HSE06+SOC run on CaZnGe (P-6m2) finished: thermoelectric power of the undoped crystal parallel to the a axis at 600 K = -4 μV K⁻¹, undoped c-axis Seebeck coefficient at 300 K = -46 μV K⁻¹, undoped c-axis Seebeck coefficient at 600 K = -59 μV K⁻¹, undoped c-axis Seebeck coefficient at 900 K = -57 μV K⁻¹
PET-OMat-S (machine-learned potential) run on PPdY (P63/mmc) finished: elastic stiffness c44 = 45.28 GPa, Poisson's ratio (Hill) = 0.321, polycrystalline longitudinal sound velocity = 5.146 km/s, polycrystalline transverse sound velocity = 2.641 km/s, elastic Debye temperature θ_D = 330.2 K
DFT (r2SCAN) run on Mg2HgZnS4 (P3m1), at 4 GPa finished: softest optical mode frequency at q = 0 (negative if unstable) = 21.42 cm-1, orientationally averaged electronic relative permittivity ε_r,∞ = 5.032, long-wavelength refractive index n_∞ averaged over polarisation directions = 2.243
DFT (r2SCAN) run on Al2Hf9In (P4/mmm) finished: DOS at the Fermi level (SOC included) = 0.82 per eV per atom
DFT (r2SCAN) run on Nb4GaB2P (P-6m2) finished: plasma frequency = 2.12 eV, v_F,rms = 3.43 ×10⁵ m/s, ρλ = 44.8 ×10⁻¹⁶ Ω m², plasma frequency along the direction where it is lowest = 1.99 eV, highest plasma frequency ω_p in any direction = 2.35 eV, ρ_0λ along the best axis = 40.9 ×10⁻¹⁶ Ω m²
DFT (r2SCAN) run on AsNbTi (Pnma) finished: plasma frequency = 3.06 eV, v_F,rms = 3.49 ×10⁵ m/s, ρλ = 19.6 ×10⁻¹⁶ Ω m², plasma frequency along the direction where it is lowest = 2.70 eV, highest plasma frequency ω_p in any direction = 3.30 eV, ρ_0λ along the best axis = 17.1 ×10⁻¹⁶ Ω m²
hybrid DFT (HSE06) run on SrRuAsF (P4/nmm) finished: calculated band gap = 0.00 eV
DFT (r2SCAN) run on CoFe2P3Re2W (Pnma), (011) facet finished: specific surface energy = 2.25 J m⁻²
DFT (r2SCAN) run on Co3B (tricobalt boride) (Pnma), dilute Au impurity (remark: it replaces Co) finished: dissolution energy at saturation = 1.49 eV, ΔV on adding the solute = 7.4 Å³ per solute atom
PET-MAD-S 1.6+D3(BJ) (machine-learned potential) run on Al3As2InSb2 (Cm), +1.6% (010) biaxial strain, out-of-plane dimension fixed finished: E_strain = 5.874 meV/atom, mean in-plane stress σ_∥ (positive = tensile) = 2.111 GPa
DFT (r2SCAN) run on InLa3Mg3Pd2 (P-62m) finished: heat of formation = -0.57 eV atom⁻¹
r2SCAN with HSE06 band edges run on K5Mo4Na3O16 (P1), v_O defect, 1a site, fractional coordinates 0.76, 0.05, 0.67, growth limit where the defect forms most readily (remark: further charges may be stable) finished: formation energy (E_F = E_g/2) = -0.20 eV
DFT (r2SCAN) run on AsCo3Ni4Si13 (R3) finished: rigidity modulus = 78 GPa, Young's modulus E = 204 GPa
r2SCAN+U+rVV10 run on Cl6Cu2HgNa (C2/c) finished: average Bader charge of Na = 0.88 e, average Bader charge of Cu = 0.84 e, average Bader charge of Hg = 0.94 e, average Bader charge of Cl = -0.58 e
DFT (r2SCAN) run on AgInZnZr (Pmmm) finished: electric field gradient V_zz at Zr = -0.85 ×10²¹ V/m², η of the EFG at Zr = 0.39, magnitude of C_Q(Zr) = 3.62 MHz, highest ν_NQR(Zr) = 1.06 MHz, electric field gradient V_zz at Ag = 5.82 ×10²¹ V/m², η of the EFG at Ag = 0.24
DFT (r2SCAN) run on NiCu2 (Cmcm) finished: ρλ along the worst axis = 16.7 ×10⁻¹⁶ Ω m²
PET-MAD-S 1.6 (machine-learned potential) run on Ag5Li3 (P4/mmm), 3 GPa finished: average volume per atom = 16.5 Å³/atom
DFT (PBEsol) run on Mo6Ti (Fmmm) finished: average volume per atom = 15.3 Å³/atom
hybrid DFT (HSE06) run on C4H12F4O2S2Pb2 (P-1), 4.5 GPa finished: calculated band gap = 5.14 eV
r2SCAN+SOC run on LuPo2Rb (R-3m) finished: valence-band spin splitting = 0.00 meV, spin-splitting parameter α of the valence band = 0.00 eV Å, CB spin splitting = 0.00 meV, linear spin-splitting coefficient of the conduction band = 0.00 eV Å
TASK run on TiGeSi2O8 (Immm) finished: CBM effective mass = 1.38 m_e
DFT (r2SCAN) run on AuCd4La2Rh (Amm2) finished: avg. Im ε_inter for λ from 800 to 2500 nm = 30
r2SCAN+U+rVV10 run on ClI3Ti2 (Pmn21) finished: average volume per atom = 32.5 Å³/atom
DFT (r2SCAN) run on CrMnMoTi (F-43m) finished: average volume per atom = 13.4 Å³/atom